When tetragonal SrRuPdAs2 (I-4m2, #119) is calculated with r²SCAN, the unscreened Drude plasma energy is 3.76 eV, the smallest principal Drude plasma energy ħω_p is 3.42 eV, the lowest bulk plasmon energy is 15.25 eV, the opaque-surface solar absorptance α_sol is 50 %, the luminous transmittance of a 10 nm thick film is 36 % and the width of the photon-energy range with hyperbolic dispersion is 0.00 eV.
We ran r2SCAN+D3(BJ)-ATM on rhombohedral MgVN2(10-10) surface (R-3m, #166) (5.8 Å slab) and found that its work function is 4.1 eV.
When dolomite-type BaTi(BO3)2 (R-3, #148) is calculated with Boltzmann equation in r2SCAN, the coherence fraction κC/(κP + κC) at 300 K from r2SCAN BTE calculations is 17.76 %, the r2SCAN Boltzmann-transport lattice thermal conductivity anisotropy (highest/lowest direction) at 300 K is 3.75, the lowest principal lattice thermal conductivity at 300 K from the phonon Boltzmann equation with r2SCAN force constants is 0.97 W/(m·K), the ⟨Γ/ω⟩ (phonon BTE, r2SCAN, 300 K) is 4.81 % and the avg. lattice thermal conductivity (LTC) at 300 K with the r2SCAN meta-GGA is 2.74 W/(m·K).
We ran r2SCAN+rVV10 on monoclinic Sr2InPbP (P21/m, #11) and found that its absorptive part of the interband relative permittivity at 3 eV is 9.5 and its absorptive part of the interband relative permittivity at 5 eV is 5.5.
When MoN (P63mc) is measured, a = 5.725, c = 5.608 Å (hexagonal, superstructure cell with doubled axes). We ran r2SCAN+rVV10 on δ-MoN (P63mc, #186) and found that its unit-cell parameter a is 5.722 Å and its c is 5.633 Å.
We ran r2SCAN+rVV10 on monoclinic C8H10K2N2Zn (C2/c, #15) and found that its rate of change of the band gap with pressure is -159 meV/GPa, its calculated volume deformation potential of the band gap aV is 1.65 eV, its calculated change in the smallest direct energy gap per unit volumetric strain is 1.69 eV and its inverse volume compressibility is 10.4 GPa.
When trigonal TaWS3Te (P3m1, #156) is calculated with r2SCAN+D3(BJ), the min. optical phonon freq. at Γ (imag. as negative) is 23.48 cm-1.
We ran r²SCAN on melt-quenched amorphous Hf-Si-O-N (cation ratio Hf:Si = 72:28, N/(N+O) = 0.18) (remark: a learned potential made the glass) and found that its εs is 15.067.
When ScPt2Sn (P4/mmm) is calculated with SCAN, the calculated energy gap is 0.0 eV.
We ran GGA-PBEsol on tetragonal LaCu2O4 (I41/a, #88) and found that its speed of sound (shear waves, polycrystal) is 2.601 km s⁻¹ and its Debye temperature (elastic) is 383.2 K.
We ran r²SCAN on orthorhombic Nb12NiAl3 (Pmmm, #47) and found that its resistivity–mean free path product along the worst axis is 18.4 ×10⁻¹⁶ Ω m² and its degree of transport spin polarisation is 0.0 %.
We ran MACE-MPA-0 (machine-learned potential) on Ru2GeSn (P4/mmm) and found that its Hill-averaged shear modulus GH is 66.53 GPa, its Young's modulus (Voigt–Reuss–Hill average) is 179.7 GPa, its elastic stiffness constant C11 is 323.8 GPa, its elastic stiffness constant C12 is 131.1 GPa, its elastic stiffness constant C13 is 151.8 GPa and its elastic stiffness constant C33 is 288.8 GPa.